First-principles data

AuNb4 (#12) | PET-OMat-S (machine-learned potential) | cell volume (10 atoms) 181.2 Å³ | volume per atom 18.12 Å³
Li2MgMnN2 (P4/nmm) | r2SCAN meta-GGA | cell volume (Z = 2) 126.6 Å³